DFT results

Ca5P8 (C2/m), at 600 K / r²SCAN / ω at 50% κph accumulation: 72 cm^-1 / ω at 90% κph accumulation: 182 cm^-1
Ca2GeB2O7 (P-421m), at 300 K / r²SCAN / ω at 50% κph accumulation: 86 cm^-1 / ω at 90% κph accumulation: 170 cm^-1
La6NiGe2S14 (P3), at 300 K / r²SCAN / ω at 50% κph accumulation: 35 cm^-1 / ω at 90% κph accumulation: 66 cm^-1
C-type dipraseodymium trioxide, at 300 kelvin / r²SCAN / ω at 50% κph accumulation: 44 cm^-1 / ω at 90% κph accumulation: 105 cm^-1
MnZr2TaO8 (C2/m), at 300 K / r2SCAN+U / ω at 50% κph accumulation: 75 cm^-1 / ω at 90% κph accumulation: 244 cm^-1
MgSb (Pbca), at 300 kelvin / r2SCAN+rVV10 / ω at 50% κph accumulation: 30 cm^-1 / ω at 90% κph accumulation: 83 cm^-1
CaSn2N2 (R-3m), at 600 K / r2SCAN+rVV10 / ω at 50% κph accumulation: 71 cm^-1 / ω at 90% κph accumulation: 216 cm^-1
AlIrFeZr (F4̄3m), at 600 kelvin / r²SCAN / ω at 50% κph accumulation: 85 cm^-1 / ω at 90% κph accumulation: 238 cm^-1
Mn2O3F (Amm2), at 600 K / r2SCAN+U / ω at 50% κph accumulation: 121 cm^-1 / ω at 90% κph accumulation: 319 cm^-1
VSe₄ (C2/c), at 300 kelvin / r2SCAN+rVV10 / ω at 50% κph accumulation: 34 cm^-1 / ω at 90% κph accumulation: 78 cm^-1
BiNa₃O₄ (P2/c), at 300 kelvin / r²SCAN / ω at 50% κph accumulation: 52 cm^-1 / ω at 90% κph accumulation: 260 cm^-1
VCr₂InO₆ (R3), at 600 kelvin / r2SCAN+U / ω at 50% κph accumulation: 73 cm^-1 / ω at 90% κph accumulation: 217 cm^-1